## RhCu2Al3 (P-3m1)
PBEsol+DMFT results
long-time d-shell moment in the paramagnet (maximum over sites): 0.000 μB
largest equal-time local magnetic moment of any d shell: 1.062 μB
effective mass enhancement: 1.019

## BaInSb (Pnma)
r2SCAN+rVV10 results
compression modulus: 33 GPa

## lithium barium copper phosphide LiBaCu2P2 (P-3m1, #164)
r2SCAN results
average volume per atom: 17.6 Å^3/atom

## BaLaNi2 intermetallic (Amm2, #38)
r2SCAN results
average atomic basin volume of barium from Bader analysis: 31.9 Å3
average atomic basin volume of lanthanum from Bader analysis: 29.2 Å3
average atomic basin volume of nickel from Bader analysis: 24.3 Å3

## C10H15Cl2CrO (P-1)
HSE06 results
magnitude of the largest Cr magnetic moment within atomic spheres: 0.92 μB
magnitude of the largest O magnetic moment within atomic spheres: 0.18 μB

## Ti2CoIn intermetallic (C2/m, #12), (1 0 0) surface, 6.2 Å film
r2SCAN results
electronic DOS in a window of about ±0.2 eV centered on the Fermi energy: 0.709 states/eV per atom

## PtGeS3 (C2/m, #12)
r2SCAN+rVV10 results
modulus of elasticity in shear: 15.1 GPa
modulus of elasticity: 39.0 GPa
Poisson's ratio σ: 0.29
ρ_calc: 5.60 g/cm3
bulk modulus (K): 23.9 GPa
universal anisotropy index A^U: 6.0

## Al2CaSi3O10 (Cc, #9)
r2SCAN results
energy above the convex hull: 83 meV atom⁻¹
cohesive energy per atom: 6.35 eV atom⁻¹
ρ_calc: 2.46 g/cm3